DFT results

| Formula | Space group | Method | Result |
|---|---|---|---|
| In5Bi3 | #140 | SevenNet-0 (machine-learned potential) | volume of the conventional unit cell 957.2 Å³; number of atoms in the cell 32; volume per atom 29.91 Å³ |
| TiMoN2 | #164 | DFT-PBEsol | cell volume (Z = 1) 38.65 Å³ |
| Ba2NiZn3Ge4 | #115 | DFT-r2SCAN | unit-cell volume (10 atoms) 209.0 Å³ |
| MgFeAg2 | Pmma | DFT-r2SCAN | conventional cell volume 519.4 Å³; number of formula units Z 8; volume per atom 16.23 Å³ |
| AlB2-type MgB2 | - | PET-OMAD-S (machine-learned potential) | conventional cell volume 28.44 Å³; number of formula units Z 1 |
| CuAu-ordered InGaSb2 | - | DFT-r2SCAN | unit cell volume 128.2 Å³; number of atoms in the cell 4 |
| Y6Co4NiPd | #139 | DFT-HSE06 | cell volume V (Z = 2) 493.1 Å³ |
| trigonal Se | P3221 | DFT-HSE06 | unit cell volume (3 atoms) 99.48 Å³ |
| Co2Ag | P-3m1 | DFT-PBEsol | unit cell volume 75.68 Å³; number of formula units Z 2; volume per atom 12.61 Å³ |
| TaSb3O7 | #20 | DFT-HSE06 | volume of the unit cell 661.8 Å³; number of atoms in the cell 44 |
| TlNO3 | #160 | DFT-HSE06 | volume of the conventional unit cell (hexagonal axes, 15 atoms) 280.4 Å³; volume per atom 18.69 Å³ |
| CdZn2Sb2 | #164 | DFT-PBEsol | unit cell volume (5 atoms) 114.7 Å³ |
| Ti7InN2 | #225 | DFT-HSE06 | cell volume V 573.4 Å³; number of formula units Z 4; volume per atom 14.34 Å³ |
| Y2Au3Si | #69 | DFT-r2SCAN | unit cell volume 1010 Å³; number of formula units Z 8 |
| NiCo3 | #221 | MACE-MPA-0 (machine-learned potential) | unit cell volume (Z = 1) 43.78 Å³; volume per atom 10.94 Å³ |
| Ti5MoAu2 | #115 | DFT-r2SCAN | unit cell volume (Z = 1) 130.0 Å³; volume per atom 16.25 Å³ |